PET-OMat-S (machine-learned potential) gives Pd2CuIn [I4/mmm] a unit cell volume (Z = 2) of 125.4 Å³ and a volume per atom of 15.68 Å³.
r2SCAN predicts that La₂MnIr₄P₃ [P4̄m2] has a unit cell volume of 171.6 Å³, a number of formula units Z of 1 and a volume per atom of 17.16 Å³.
r2SCAN predicts that GeTe₂ (germanium ditelluride) [P3₁21] has a unit cell volume (9 atoms) of 312.0 Å³.
PBE0 predicts that Ba₁₅PbO₄F₂₄ [Cm] has a unit cell volume of 1889 Å³, a number of atoms in the cell of 88 and a volume per atom of 21.47 Å³.
PBE predicts that Ag₃In₃PbSb [Pm] has a unit cell volume (Z = 1) of 203.1 Å³.
r2SCAN gives Be₂CdZnTe₄ [P3m1] a unit cell volume (8 atoms) of 216.9 Å³ and a volume per atom of 27.11 Å³.
LDA gives CaWO₄ (calcium tungstate) [I4₁/a] a unit cell volume (24 atoms) of 292.4 Å³.
PBE gives ZrO₂ (zirconia) [Pnma] a unit cell volume (Z = 4) of 146.0 Å³.
r2SCAN predicts that tetragonal double perovskite Sr₂GaSbO₆ has a unit cell volume (Z = 2) of 244.0 Å³ and a volume per atom of 12.20 Å³.
r²SCAN+D4 gives USi₃ (uranium trisilicide) [Pm3̄m] a unit cell volume of 64.40 Å³ and a number of atoms in the cell of 4.
r²SCAN+rVV10 gives SeO2 [Cc] a unit cell volume (24 atoms) of 371.0 Å³.
r2SCAN gives Sc₁₆Co₂₄Ir₇Pd [C2/m] a unit cell volume (Z = 2) of 1383 Å³.